DFT results

## rhombohedral Ti₄CN₃ (R3̄m, #166)
r²SCAN results
interband ε2 (3 eV): 6.3
interband ε2 (5 eV): 8.9